{"compound": "huntite-type gadolinium ferroborate", "method": "LAK", "E_f [eV/atom]": -2.47}
{"compound": "ZrRuN2", "space_group": "C2/m, monoclinic", "method": "DFT (PBEsol)", "E_f [eV/atom]": -0.94}
{"compound": "RhMnSe4", "space_group": "P2/m, monoclinic", "method": "r2SCAN+rVV10", "E_f [eV/atom]": -0.56}
{"compound": "CdRa2Ge2O7", "space_group": "P-421m, tetragonal", "method": "DFT (r2SCAN)", "E_f [eV/atom]": -2.25}
{"compound": "Sc2Pt2GeSi3", "space_group": "Cm", "method": "DFT (r2SCAN)", "E_f [eV/atom]": -0.83}
{"compound": "Ta2CoGe2", "space_group": "C2/m, monoclinic", "method": "MACE-MPA-0 (machine-learned potential)", "E_f [eV/atom]": -0.27}
{"compound": "PbCa2I6", "space_group": "P-31m, trigonal", "method": "rev-vdW-DF2", "E_f [eV/atom]": -1.62}
{"compound": "VCsF3", "space_group": "Pm-3m, cubic", "method": "r2SCAN+U", "E_f [eV/atom]": -3.04}
{"compound": "δ-lithium aluminium oxide", "method": "DFT (r2SCAN)", "E_f [eV/atom]": -2.94, "observed": "LiAlO2 (γ, P41212): formation enthalpy -1188.7 kJ/mol (298.15 K, solution calorimetry)"}
{"compound": "LaWO4", "space_group": "I41/a", "method": "DFT (r2SCAN)", "E_f [eV/atom]": -2.87}
{"compound": "cadmium monosulfide", "space_group": "P3m1, trigonal", "method": "SG4", "remark": "doubtful: it includes the strain energy of another functional's geometry", "E_f [eV/atom]": -0.56, "observed": "CdS (ZnS type): formation enthalpy -162 kJ/mol"}
{"compound": "Pa2MoSi2", "space_group": "P4/mbm", "method": "DFT (r2SCAN)", "E_f [eV/atom]": -0.51}
{"compound": "magnesium aluminium oxide", "space_group": "P4122, tetragonal", "method": "DFT (r2SCAN)", "E_f [eV/atom]": -3.26, "observed": "MgAl2O4 (spinel, Fd-3m): formation enthalpy -3.4044 eV/atom (298 K)"}
{"compound": "Nb5Ti5Ge6", "space_group": "Amm2, orthorhombic", "method": "DFT (r2SCAN)", "E_f [eV/atom]": -0.63}
{"compound": "A-type dipraseodymium trioxide", "space_group": "P-3m1, trigonal", "method": "revTPSS", "E_f [eV/atom]": -3.32, "observed": "formation enthalpy -3.784 eV/atom (La2O3 type, 298 K)"}
{"compound": "IrNi2Ba", "space_group": "R3m, rhombohedral", "method": "DFT (r2SCAN)", "E_f [eV/atom]": -0.12}